compound  space group  functional  coefficient of the T-linear term in the electronic heat capacity [mJ/(mol K²)]
NbCrN  P4/nmm  PBEsol+DMFT  3.054
HfZrMo₂Si₂  I4mm  PBEsol+DMFT  7.704